Computed values

r²SCAN run on BaCu4FeLa4O13(110) surface (P4/m), outermost layer a half layer of BaFeO, subsurface O finished: Ba surface-atom displacement along the outward normal, referenced to the slab center = -0.33 Å, Fe surface-atom displacement along the outward normal, referenced to the slab center = -0.22 Å, O surface-atom displacement along the outward normal, referenced to the slab center = 0.69 Å
r²SCAN run on Ge3Ni5(001) surface (C2/c), outermost layer a half layer of Ge, subsurface Ni finished: Ge surface-atom displacement along the outward normal, referenced to the slab center = -0.13 Å
r2SCAN+U run on BMnO4Sr(001) surface (Pnma), outermost layer B, subsurface 2 O finished: B surface-atom displacement along the outward normal, referenced to the slab center = -0.82 Å
r²SCAN run on Sc2Y(001) surface (C2/m), outermost layer Y, subsurface Sc finished: Y surface-atom displacement along the outward normal, referenced to the slab center = -0.06 Å
r2SCAN+U+rVV10 run on CdI2-type VCl2 (P-3m1), (0001) surface, ending in Cl over V finished: Cl surface-atom displacement along the outward normal, referenced to the slab center = 0.01 Å
r²SCAN run on In3O2Sr9(10-10) surface (P-3m1), outermost layer a half layer of Sr, subsurface Sr finished: Sr surface-atom displacement along the outward normal, referenced to the slab center = 0.41 Å
r²SCAN run on TaNiP8 (P-31c), (10-10) surface, ending in TaP4 over 2 P finished: Ta surface-atom displacement along the outward normal, referenced to the slab center = -0.24 Å
r²SCAN run on Ga3Sc5(0001) surface (P63/mcm), outermost layer a half layer of Sc, subsurface Sc3Ga3 finished: Sc surface-atom displacement along the outward normal, referenced to the slab center = -0.08 Å
r²SCAN run on cubic Co2NbSn(111) surface, outermost layer a half layer of Nb, subsurface Co finished: Nb surface-atom displacement along the outward normal, referenced to the slab center = -0.28 Å
r²SCAN run on Hf5NiSn3(0001) surface (P63/mcm), outermost layer a half layer of Hf2Ni, subsurface Hf3Sn3 finished: Hf surface-atom displacement along the outward normal, referenced to the slab center = -0.19 Å, Ni surface-atom displacement along the outward normal, referenced to the slab center = -0.04 Å
r²SCAN run on magnesium sulfide (MgS) (R3m), (11-20) surface, outermost layer MgS, subsurface MgS finished: S surface-atom displacement along the outward normal, referenced to the slab center = 0.09 Å, Mg surface-atom displacement along the outward normal, referenced to the slab center = -0.35 Å
r2SCAN+rVV10 run on sodium stannate trihydrate (Na2Sn(OH)6) (R-3), (01-12) surface, outermost layer H, subsurface O and Na finished: H surface-atom displacement along the outward normal, referenced to the slab center = 0.14 Å
r²SCAN run on MnP-type PdSn(100) surface, outermost layer Sn, subsurface Pd finished: Sn surface-atom displacement along the outward normal, referenced to the slab center = -0.08 Å
r2SCAN+rVV10 run on SnO (Cmce), (001) surface, ending in Sn over O finished: Sn surface-atom displacement along the outward normal, referenced to the slab center = 0.00 Å
r²SCAN run on BaGaNi2(0001) surface (R-3m), outermost layer a half layer of Ba, subsurface Ni finished: Ba surface-atom displacement along the outward normal, referenced to the slab center = -0.38 Å
r²SCAN run on FeB-type LaSi (Pnma), (210) surface, ending in Si over La finished: Si surface-atom displacement along the outward normal, referenced to the slab center = -0.16 Å